DFT results

Calculations on a MoP/Si (111) stack with r2SCAN with HSE06 band edges (remark: this method failed its lab check) yield an electron barrier of 0.57 eV and a hole barrier of 0.55 eV.
With r2SCAN+rVV10 with HSE06 band edges, we obtain for a Co₂FeAl (100) contact to SrTiO₃ (100), coincidence cell 2 (remark: this method failed a lab check: a barrier's change between two metals on one substrate) an electron barrier of 0.648 eV and a hole barrier of 2.69 eV.
With r2SCAN with HSE06 band edges, we obtain for a Ta/In₂AsP (001) stack (remark: this method failed a lab check: a barrier's change between two contacts on one III–V crystal; this method failed a lab check: a barrier's change between two nitrides or other such compounds on Si or Ge) an electron barrier of 0.0705 eV and a hole barrier of 0.680 eV.
With r2SCAN+rVV10 with HSE06 band edges, we obtain for a RuAl (100) contact to SrAu₂O₄ (101) (remark: this method failed a lab check: a barrier's change between two metals on one substrate) an electron barrier of 1.45 eV and a hole barrier of 1.68 eV.
With r2SCAN+rVV10 with HSE06 band edges, we obtain for the interface between CoAl (110) and bismite-type Bi₂O₃ (010) (remark: the interface didn't stay intact) an electron barrier of 1.04 eV.
Calculations on the interface between V (110) and Al₂O₃ (0001) (corundum type) with r2SCAN+rVV10 with HSE06 band edges yield an electron barrier of 3.89 eV.
Calculations on the Sc (10-10)–GaTe monolayer interface with r2SCAN+rVV10 with HSE06 band edges (remark: the sheet didn't stay whole; this method failed a lab check: a barrier's change between two contacts, against spectra) yield an electron barrier of 1.162 eV and a hole barrier of 0.96 eV.
With r2SCAN+rVV10 with HSE06 band edges, we obtain for a ScNi₂ (100) contact to CdCl₂ (0001) (remark: this method failed a lab check: a barrier's change between two metals on one substrate) an electron barrier of 0.235 eV and a hole barrier of 4.63 eV.
With r2SCAN with HSE06 band edges, we obtain for a TaB₂/CdTe (110) stack (remark: this method failed a lab check: a barrier's change between two contacts on one III–V crystal; this method failed a lab check: a barrier's change between two nitrides or other such compounds on Si or Ge) an electron barrier of -0.19 eV and a hole barrier of 1.43 eV.
With r2SCAN with HSE06 band edges, we obtain for Ni2B on Ge(001) (remark: this method failed its lab check) an electron barrier of 0.55 eV and a hole barrier of 0.11 eV.
Calculations on a Ni₂Si/Ga₂AsP (001) stack with r2SCAN with HSE06 band edges (remark: this method failed a lab check: a barrier's change between two contacts on one III–V crystal; this method failed a lab check: a barrier's change between two nitrides or other such compounds on Si or Ge) yield an electron barrier of 1.15 eV and a hole barrier of 0.65 eV.
Calculations on P-6m2 WC(10-10) on Imma BaPbO3(121) with r2SCAN+rVV10 with HSE06 band edges (remark: this method failed a lab check: a barrier's change between two metals on one substrate) yield an electron barrier of -1.03 eV and a hole barrier of 1.55 eV.
With r2SCAN+rVV10 with HSE06 band edges, we obtain for a NiSi (001) contact to NaCl (100) (remark: this method failed a lab check: a barrier's change between two metals on one substrate) an electron barrier of 2.32 eV and a hole barrier of 4.37 eV.
Calculations on an Al (100) contact to TaON (11-1) with r2SCAN+rVV10 with HSE06 band edges (remark: this method failed a lab check: a barrier's change between two metals on one substrate) yield an electron barrier of 0.365 eV and a hole barrier of 2.71 eV.
Calculations on P-3m1 Sb2Te(0001) on Ibam SiSe2(100) with r2SCAN+rVV10 with HSE06 band edges (remark: this method failed a lab check: a barrier's change between two metals on one substrate) yield an electron barrier of 0.659 eV and a hole barrier of 2.00 eV.
With r2SCAN with HSE06 band edges, we obtain for a Ta/AlGaAs₂ (001) stack (remark: this method failed a lab check: a barrier's change between two contacts on one III–V crystal; this method failed a lab check: a barrier's change between two nitrides or other such compounds on Si or Ge) an electron barrier of 0.88 eV and a hole barrier of 0.86 eV.